Calculations on AlIn2N2P [P3m1] with DFT-r2SCAN (remark: doubtful: the result may have an error that comes from the set-up or the analysis) yield a mean distance from the In site to its first shell of neighbours of 2.250 Å.